Compound, Symmetry, Case, Functional, Remark, "Mean lattice thermal conductivity at 300 K by the Boltzmann equation in r2SCAN, with one element's mass changed [W/(m K)]", "Lattice thermal conductivity in its best direction at 300 K by the Boltzmann equation in r2SCAN, with one element's mass changed [W/(m K)]", "Lattice thermal conductivity in its worst direction at 300 K by the Boltzmann equation in r2SCAN, with one element's mass changed [W/(m K)]", "Ratio of the best direction's lattice thermal conductivity to the worst's at 300 K by the Boltzmann equation in r2SCAN, with one element's mass changed", "Mean lattice thermal conductivity with one isotope of each element at 300 K by the Boltzmann equation in r2SCAN, with one element's mass changed [W/(m K)]", "Lattice thermal conductivity along a at 300 K by the Boltzmann equation in r2SCAN, with one element's mass changed [W/(m K)]"
Cd5Li2O5, "Amm2, No. 38", "temperature: 300, mass of: O, mass: 26.0", "Boltzmann equation in r2SCAN, with O's mass set to 26", "without scattering by electrons; metallic, and in good metals electrons carry most of the heat; the lattice part leaves out scattering by electrons, so may be too high", 3.21, 4.21, 1.59, 2.65, 3.24, 4.21